Computed values

## AgIn2 with Cu on 3 of 8 Ag sites
r²SCAN results
relative formation volume: -5.45 %
enthalpy of formation from the elements: -0.0337 eV/atom
E_hull (compound itself excluded from the hull): 0.00038 eV/atom

## hexagonal VTe2 (No. 186)
PBEsol+DMFT results
electronic heat capacity coefficient: 19.605 mJ/(mol K²)

## tetragonal HfZr2Fe3 (No. 123)
r²SCAN results
E_hull: 118 meV per atom
E_coh: 5.35 eV/atom
N(EF): 0.38 per eV per atom
Sommerfeld parameter γ from the bare DOS at EF: 5.34 mJ/(mol K²)
volumetric mass density: 9.21 g/cm³
E_form (SOC): -0.066 eV/atom

## non-crystalline Co51Fe29P20
r²SCAN results
remark: a learned potential made the glass
vibrational entropy at room temperature: 3.39 k_B per atom
ZPE: 40.1 meV per atom

## monoclinic PtAuZn4 (No. 12)
r²SCAN results
E_hull: 83 meV per atom
E_coh: 2.79 eV/atom
N(EF): 0.31 per eV per atom
Sommerfeld parameter γ from the bare DOS at EF: 4.32 mJ/(mol K²)
volumetric mass density: 10.4 g/cm³
E_form (SOC): -0.281 eV/atom

## orthorhombic PdAu5Zn6 (No. 65)
r²SCAN results
E_hull: 7 meV per atom
E_coh: 2.79 eV/atom
N(EF): 0.25 per eV per atom
Sommerfeld parameter γ from the bare DOS at EF: 7.0 mJ/(mol K²)
volumetric mass density: 13.39 g/cm³
E_form (SOC): -0.292 eV/atom

## NbZnGa2 (I-4m2)
r²SCAN results
E_hull: 57 meV per atom
E_coh: 3.67 eV/atom
N(EF): 0.31 per eV per atom
Sommerfeld parameter γ from the bare DOS at EF: 2.92 mJ/(mol K²)
volumetric mass density: 7.92 g/cm³

## Hf2CrB2 (P4/mbm)
r²SCAN results
E_hull: 49 meV per atom
E_coh: 6.31 eV/atom
N(EF): 0.40 per eV per atom
Sommerfeld parameter γ from the bare DOS at EF: 4.70 mJ/(mol K²)
volumetric mass density: 11.22 g/cm³
E_form (SOC): -0.596 eV/atom

## Si0.82Y0.18O0.975N0.623 glass
r2SCAN+rVV10 results
remark: a learned potential made the glass
vibrational entropy at room temperature: 1.64 k_B per atom
ZPE: 100 meV per atom

## TiFe2Ga (Fm-3m)
PBEsol+DMFT results
electronic heat capacity coefficient: 18.652 mJ/(mol K²)

## tetragonal Sr2InGa4Al3 (No. 115)
r²SCAN results
E_hull: 35 meV per atom
E_coh: 3.21 eV/atom
N(EF): 0.21 per eV per atom
Sommerfeld parameter γ from the bare DOS at EF: 4.9 mJ/(mol K²)
volumetric mass density: 4.87 g/cm³

## tetragonal Pd3Ga2 (No. 139)
r²SCAN results
E_hull: 65 meV per atom
E_coh: 4.18 eV/atom
N(EF): 0.31 per eV per atom
Sommerfeld parameter γ from the bare DOS at EF: 3.65 mJ/(mol K²)
volumetric mass density: 10.47 g/cm³

## orthorhombic NbWCo10Pt2Al2 (No. 44)
PBEsol+DMFT results
electronic heat capacity coefficient: 96.13 mJ/(mol K²)

## LaCo3O6 (C2/m)
r2SCAN+U results
vibrational entropy at 50 K: 9 J/(mol K)
vibrational entropy at 100 K: 31 J/(mol K)
vibrational entropy at 200 K: 90 J/(mol K)
vibrational entropy at 298 K: 150 J/(mol K)
vibrational entropy at 600 K: 293 J/(mol K)
vibrational entropy at 1000 K: 413 J/(mol K)

## FeRh15Ir4 (P4/mmm)
r²SCAN results
E_hull: 18 meV per atom
E_coh: 5.77 eV/atom
N(EF): 1.05 per eV per atom
Sommerfeld parameter γ from the bare DOS at EF: 49.4 mJ/(mol K²)
volumetric mass density: 14.29 g/cm³
E_form (SOC): -0.035 eV/atom

## orthorhombic Sc3RhGaAl2Sn2 (No. 38)
PBEsol+DMFT results
electronic heat capacity coefficient: 6.723 mJ/(mol K²)

## orthorhombic MgRuCuGa (No. 47)
r²SCAN results
E_hull: 37 meV per atom
E_coh: 3.90 eV/atom
N(EF): 0.33 per eV per atom
Sommerfeld parameter γ from the bare DOS at EF: 3.12 mJ/(mol K²)
volumetric mass density: 7.78 g/cm³

## trigonal Mg2ZnAs2 (No. 156), element: Mg
r2SCAN+rVV10, harmonic results
r2SCAN ratio of the top to the bottom of the first phonon gap (1 if gapless): 1.07
zero-point energy (r2SCAN): 31.8 meV per atom
DFT (r2SCAN) vibrational entropy at T = 298 K: 166.5 J/(mol K)
centroid of the Mg-projected phonon DOS calculated with r2SCAN: 214 cm-1
Mg-sublattice mean force constant at the r2SCAN level: 75 N/m
square root of the one-axis MSD of magnesium atoms at 0 K calculated with the r²SCAN functional: 0.0628 Å

## orthorhombic Mg6Cu2In (No. 71)
r²SCAN results
E_hull: 22 meV per atom
E_coh: 2.36 eV/atom
N(EF): 0.31 per eV per atom
Sommerfeld parameter γ from the bare DOS at EF: 6.48 mJ/(mol K²)
volumetric mass density: 3.63 g/cm³

## orthorhombic Sr3VN3 (No. 63)
r²SCAN results
vibrational entropy at 50 K: 16.1 J/(mol K)
vibrational entropy at 100 K: 57.4 J/(mol K)
vibrational entropy at 200 K: 131.6 J/(mol K)
vibrational entropy at 298 K: 186.2 J/(mol K)
vibrational entropy at 600 K: 296.8 J/(mol K)
vibrational entropy at 1000 K: 382.9 J/(mol K)

## SrMg2Ir (Cmcm)
r²SCAN results
E_hull: 0.0 meV per atom
E_coh: 3.41 eV/atom
N(EF): 0.48 per eV per atom
Sommerfeld parameter γ from the bare DOS at EF: 4.52 mJ/(mol K²)
volumetric mass density: 5.64 g/cm³
E_form (SOC): -0.303 eV/atom

## (SiO2)0.667(B2O3)0.147(Li2O)0.12(Al2O3)0.067 glass
r2SCAN+rVV10 results
remark: a learned potential made the glass
vibrational entropy at room temperature: 1.72 k_B per atom
ZPE: 105 meV per atom

## cubic NbGe (No. 198)
r²SCAN results
vibrational entropy at 50 K: 4.4 J/(mol K)
vibrational entropy at 100 K: 18.6 J/(mol K)
vibrational entropy at 200 K: 44.6 J/(mol K)
vibrational entropy at 298 K: 62.6 J/(mol K)
vibrational entropy at 600 K: 96.4 J/(mol K)
vibrational entropy at 1000 K: 121.6 J/(mol K)

## NbPd2Pt (I4/mmm)
r2SCAN, harmonic results
r2SCAN ratio of the top to the bottom of the first phonon gap (1 if gapless): 1
zero-point energy (r2SCAN): 26.3 meV per atom
DFT (r2SCAN) vibrational entropy at T = 298 K: 144.4 J/(mol K)

## TiFe2Si (Fm-3m), (110) surface, 4.0 Å film
PBEsol+DMFT results
electronic heat capacity coefficient: 26.032 mJ/(mol K²)

## Ce3NdSm4N8 (R-3m)
r²SCAN results
E_hull: 3 meV per atom
N(EF): 0.46 per eV per atom
Sommerfeld parameter γ from the bare DOS at EF: 17.1 mJ/(mol K²)
volumetric mass density: 8.14 g/cm³
total magnetisation with the Nd and Sm 4f moments omitted: 0.00 μB per formula unit

## tetragonal La2Ni4Sn3Ge (No. 115)
r²SCAN results
E_hull: 33 meV per atom
E_coh: 4.59 eV/atom
N(EF): 0.65 per eV per atom
Sommerfeld parameter γ from the bare DOS at EF: 15.3 mJ/(mol K²)
volumetric mass density: 7.99 g/cm³
E_form (SOC): -0.577 eV/atom

## orthorhombic Y2CoRhZn (No. 44)
r²SCAN results
E_hull: 54 meV per atom
E_coh: 4.46 eV/atom
N(EF): 0.48 per eV per atom
Sommerfeld parameter γ from the bare DOS at EF: 5.65 mJ/(mol K²)
volumetric mass density: 6.99 g/cm³

## tetragonal Ca2Ir3PtGa4 (No. 115)
r²SCAN results
E_hull: 3 meV per atom
E_coh: 5.00 eV/atom
N(EF): 0.35 per eV per atom
Sommerfeld parameter γ from the bare DOS at EF: 8.3 mJ/(mol K²)
volumetric mass density: 10.32 g/cm³
E_form (SOC): -0.716 eV/atom

## trigonal NbWOs6 (No. 164)
PBEsol+DMFT results
electronic heat capacity coefficient: 15.896 mJ/(mol K²)

## Nb6RuIr (Pm-3)
PET-OMAD-S (machine-learned potential) results
orientation-averaged linear thermal expansion coefficient αL(300 K): 6.329 ppm/°C
mode-averaged Grüneisen parameter at room temperature: 1.589
molar heat capacity at constant pressure and 300 K: 192.72 J/(mol K)
S(298.15 K): 279.84 J/(mol K)

## K2UZr2Se6 (C2/m)
r2SCAN+rVV10 results
E_hull: 27 meV per atom
E_coh: 4.88 eV/atom
N(EF): 0.35 per eV per atom
Sommerfeld parameter γ from the bare DOS at EF: 9.1 mJ/(mol K²)
volumetric mass density: 5.11 g/cm³
E_form (SOC): -1.601 eV/atom